Formula; Space group; Theory; Vibrational entropy at 50 K [J/(mol K)]; Vibrational entropy at 100 K [J/(mol K)]; Vibrational entropy at 200 K [J/(mol K)]; Vibrational entropy at 298 K [J/(mol K)]; Vibrational entropy at 600 K [J/(mol K)]; Vibrational entropy at 1000 K [J/(mol K)]
CdSnAsP; Cc; r²SCAN+rVV10; 23.6; 56.8; 108.8; 144.4; 211.6; 261.6